zinc aluminum selenide (Zn3Al2Se6) (R3, no. 146), holes in the valence band; r2SCAN with spin–orbit coupling; S (300 K, doping 1e+18 cm⁻³) 557 uV/K; S (300 K, doping 1e+19 cm⁻³) 360 uV/K; S (300 K, doping 1e+20 cm⁻³) 176 uV/K; S (300 K, doping 1e+21 cm⁻³) 56 uV/K
t-HfO2, n-type conduction; HSE06 with spin–orbit coupling; S (300 K, doping 1e+18 cm⁻³) -505 uV/K; S (300 K, doping 1e+19 cm⁻³) -312 uV/K; S (300 K, doping 1e+20 cm⁻³) -148 uV/K; S (300 K, doping 1e+21 cm⁻³) -45 uV/K